DFT results

Within HSE06, tetragonal TiNi$_{2}$Si$_{2}$ (space group I4/mmm) is found to have a DOS within ~0.4 eV of E$_{F}$ of 0.477 states/eV per atom.